Task: estimate the r²SCAN+rVV10 result for BaSrAgBi (space group F-43m).
Answer: heat capacity per unit mass at constant volume and 298 K 0.182 J g⁻¹ K⁻¹